Calculated properties

Formula; Symmetry; Functional; Result
orthorhombic Zr3Pd4Ge4; Immm; PBEsol; total spin moment 0.00 μB per formula unit
Ge2S3; C2; r2SCAN+D4; magnetic moment per formula unit 0.00 μB